Simulation summary

r2SCAN predicts that Ga₆Ni₄Ba (space group No. 187) has an unscreened Drude plasma frequency ħω_p of 4.57 eV, a minimum unscreened ħω_p over polarizations of 3.13 eV, a position of the lowest plasmon resonance of 12.68 eV, a plasmonic FOM (−Re ε/Im ε) at 633 nm of 0.58, an absorptance averaged over the solar spectrum in the opaque limit of 36 % and a daylight transmittance of a 10 nm film of 30 %.
r2SCAN+rVV10 gives NiV2S6 (space group C2/m) an unscreened Drude plasma frequency ħω_p of 2.14 eV, a minimum unscreened ħω_p over polarizations of 0.43 eV, a position of the lowest plasmon resonance of 7.47 eV, an absorptance averaged over the solar spectrum in the opaque limit of 60 %, a daylight transmittance of a 10 nm film of 35 % and a spectral width of the indefinite-permittivity range of 0.10 eV.
r2SCAN gives chromium germanium carbide (space group No. 166) an unscreened Drude plasma frequency ħω_p of 3.26 eV, a minimum unscreened ħω_p over polarizations of 1.14 eV, a position of the lowest plasmon resonance of 15.42 eV, an absorptance averaged over the solar spectrum in the opaque limit of 44 %, a daylight transmittance of a 10 nm film of 20 % and a spectral width of the indefinite-permittivity range of 0.03 eV.
r2SCAN predicts that Ga₄Pt₂Y₃ (space group No. 12) has an unscreened Drude plasma frequency ħω_p of 3.03 eV, a minimum unscreened ħω_p over polarizations of 2.26 eV, a position of the lowest plasmon resonance of 14.04 eV, a plasmonic FOM (−Re ε/Im ε) at 633 nm of 0.20, an absorptance averaged over the solar spectrum in the opaque limit of 42 % and a daylight transmittance of a 10 nm film of 28 %.
r2SCAN gives Ag₆ScCa₅ (space group No. 65) an unscreened Drude plasma frequency ħω_p of 4.87 eV, a minimum unscreened ħω_p over polarizations of 4.35 eV, a position of the lowest plasmon resonance of 10.42 eV, a plasmonic FOM (−Re ε/Im ε) at 633 nm of 0.86, an absorptance averaged over the solar spectrum in the opaque limit of 31 % and a daylight transmittance of a 10 nm film of 48 %.
r2SCAN gives Be₂Ta₃B₄ (space group No. 12) an unscreened Drude plasma frequency ħω_p of 5.95 eV, a minimum unscreened ħω_p over polarizations of 5.78 eV, a position of the lowest plasmon resonance of 23.32 eV, an absorptance averaged over the solar spectrum in the opaque limit of 43 %, a daylight transmittance of a 10 nm film of 21 % and a spectral width of the indefinite-permittivity range of 0.00 eV.
r2SCAN gives AuTi₄C₂S (space group No. 187) an unscreened Drude plasma frequency ħω_p of 3.14 eV, a minimum unscreened ħω_p over polarizations of 2.56 eV, a position of the lowest plasmon resonance of 10.04 eV, a plasmonic FOM (−Re ε/Im ε) at 633 nm of 0.19, an absorptance averaged over the solar spectrum in the opaque limit of 44 % and a daylight transmittance of a 10 nm film of 34 %.
r2SCAN predicts that Al₂GaSc₃ (space group No. 123) has an unscreened Drude plasma frequency ħω_p of 3.53 eV, a minimum unscreened ħω_p over polarizations of 3.40 eV, a position of the lowest plasmon resonance of 14.49 eV, a plasmonic FOM (−Re ε/Im ε) at 633 nm of 0.06, an absorptance averaged over the solar spectrum in the opaque limit of 43 % and a daylight transmittance of a 10 nm film of 18 %.
r2SCAN gives Y3Mg2Zr2 (space group Cmmm) an unscreened Drude plasma frequency ħω_p of 2.42 eV, a minimum unscreened ħω_p over polarizations of 2.19 eV, a position of the lowest plasmon resonance of 10.48 eV, a plasmonic FOM (−Re ε/Im ε) at 633 nm of 0.21, an absorptance averaged over the solar spectrum in the opaque limit of 41 % and a daylight transmittance of a 10 nm film of 26 %.
r2SCAN predicts that In₃Zn₂Ba₃ (space group No. 63) has an unscreened Drude plasma frequency ħω_p of 2.32 eV, a minimum unscreened ħω_p over polarizations of 1.95 eV, a position of the lowest plasmon resonance of 10.00 eV, an absorptance averaged over the solar spectrum in the opaque limit of 46 %, a daylight transmittance of a 10 nm film of 26 % and a spectral width of the indefinite-permittivity range of 0.00 eV.
r2SCAN predicts that CaAg10Al2 (space group Fmmm) has an unscreened Drude plasma frequency ħω_p of 5.39 eV, a minimum unscreened ħω_p over polarizations of 5.16 eV, a position of the lowest plasmon resonance of 7.49 eV, a plasmonic FOM (−Re ε/Im ε) at 633 nm of 1.6, an absorptance averaged over the solar spectrum in the opaque limit of 21 % and a daylight transmittance of a 10 nm film of 33 %.
r2SCAN predicts that rocksalt yttrium arsenide has an unscreened Drude plasma frequency ħω_p of 1.74 eV, a position of the lowest plasmon resonance of 10.83 eV, an absorptance averaged over the solar spectrum in the opaque limit of 63 %, a daylight transmittance of a 10 nm film of 40 % and an interband ε_2 averaged over 800–2500 nm of 5.7.